AgAu$_5$Sr$_6$ in Cmmm; DFT (r2SCAN); minimum Sr–Au interatomic distance 3.27 Å; minimum Sr–Ag interatomic distance 3.33 Å
GeNa$_8$O$_6$ in P6$_3$cm; DFT (r2SCAN); minimum Ge–O interatomic distance 1.77 Å; minimum Na–O interatomic distance 2.28 Å
Tb<sub>2</sub>SiI<sub>2</sub> in #164; r2SCAN+rVV10; minimum Tb–Si interatomic distance 2.89 Å; minimum Tb–I interatomic distance 3.15 Å
Ge$_2$LaRh$_5$ in Immm; DFT (r2SCAN); minimum Rh–Ge interatomic distance 2.37 Å; minimum La–Rh interatomic distance 3.21 Å
BaBi$_4$Rh$_6$ in P-6m2; DFT (r2SCAN); minimum Rh–Bi interatomic distance 2.70 Å; minimum Ba–Bi interatomic distance 3.36 Å
B$_2$Rh$_5$ZnZr$_2$ in P4/mbm; DFT (r2SCAN); minimum Rh–B interatomic distance 2.21 Å; minimum Zr–B interatomic distance 2.61 Å; minimum Rh–Zn interatomic distance 2.63 Å
BaO$_{17}$Si$_5$Y$_4$ in P2$_1$/m; DFT (r2SCAN); minimum Si–O interatomic distance 1.61 Å; minimum Y–O interatomic distance 2.20 Å; minimum Ba–O interatomic distance 2.68 Å
F$_6$Mg$_2$Zn in Pnnm; DFT (r2SCAN); minimum Mg–F interatomic distance 1.96 Å; minimum Zn–F interatomic distance 1.98 Å
C$_{14}$H$_{12}$ClCoN$_{11}$ in P2$_1$; r2SCAN+rVV10; minimum N–H interatomic distance 1.03 Å; minimum C–H interatomic distance 1.08 Å; minimum C–N interatomic distance 1.17 Å; minimum Co–N interatomic distance 2.07 Å; minimum H–Cl interatomic distance 2.16 Å
Hf$_2$Rh$_2$Zr$_3$ in C2/m; DFT (r2SCAN); minimum Zr–Rh interatomic distance 2.67 Å; minimum Hf–Rh interatomic distance 2.72 Å
Ag5SF5 in C2/m; DFT (r2SCAN); minimum Ag–F interatomic distance 2.22 Å; minimum Ag–S interatomic distance 2.41 Å
HfNa$_2$Sc$_2$Se$_6$ in C2/m; r2SCAN+rVV10; minimum Hf–Se interatomic distance 2.67 Å; minimum Sc–Se interatomic distance 2.71 Å; minimum Na–Se interatomic distance 2.95 Å